band alignment (HSE06, as a correction to r²SCAN+rVV10) run on (010) orthorhombic AlP surface in Pbam, against: water finished: band-edge margin for hydrogen production at pH 7 with the HSE06 hybrid functional = 0.48 eV, band-edge overpotential for oxygen evolution χ(O₂) at pH 7 (HSE06) = 0.90 eV, minimum HSE06 band-edge margin of the lowest-energy surface for straddling the water redox potentials at neutral pH = 0.48 eV